When MgPdCuSi (space group F-43m) is calculated with r2SCAN, the nearest neighbours (Mg–Cu) is 2.62 Å, the nearest neighbours (Mg–Pd) is 2.62 Å and the nearest neighbours (Pd–Si) is 2.62 Å.